First-principles data

Q: What does r2SCAN+U give for W3Sr2O10 (C2/m)?
A: The average Bader volume of Sr is 17.0 Å^3, the average Bader volume of W is 9.3 Å^3 and the average Bader volume of O is 13.2 Å^3.

Task: estimate the HSE06+D3 result for Al2BeO4 (Pnma).
Answer: second-order elastic constant C33 553 GPa, second-order elastic constant C44 156 GPa and second-order elastic constant C66 159 GPa

Task: estimate the the study of doping limits (r2SCAN, against HSE06's band edges) result for SnRhTe (Pbca).
Answer: n-type doping limit below the conduction band minimum -0.63 eV and VBM-referenced Fermi energy at the hole-doping limit -0.04 eV

Task: estimate the DFT (r2SCAN) result for AlCuGeSe4 (I-4).
Answer: n (E ⊥ c) 2.902 and refractive index nc (E ∥ c) 2.822

Task: estimate the r2SCAN+rVV10 with HSE06 band edges result for Se vacancy in Sr4Se3S (R-3m) (site 6c at 0 0 0.25, in the growth that favours it most) (remark: further charges may be stable).
Answer: midgap formation energy -0.57 eV

Q: What does r2SCAN+rVV10 give for C18H6Mg3O12 (R-3)?
A: The Vzz(H) is 2.75 ×10²¹ V/m², the H quadrupolar asymmetry parameter ηQ is 0.02, the absolute value of eQV_zz/h at the hydrogen nucleus is 0.190 MHz and the H NQR frequency ν_NQR (highest line) is 0.144 MHz.

Task: estimate the hybrid DFT (HSE06) result for the (01-15) facet of α-GaAgO2 (R-3m) (outermost layer a half layer of Ag, subsurface O, from the bulk band edges).
Answer: surface EA 3.4 eV

Task: estimate the DFT (r2SCAN) result for CuV9 (Cmmm) (remark: metallic, and in good metals electrons carry most of the heat).
Answer: ratio of bulk to shear moduli (K/G) 7.81, longitudinal elastic wave velocity (vl) 5.77 km s⁻¹, S-wave velocity VS 1.91 km s⁻¹, mean acoustic wave velocity 2.17 km s⁻¹, θ_Debye 275 K and κ_min 0.96 W/mK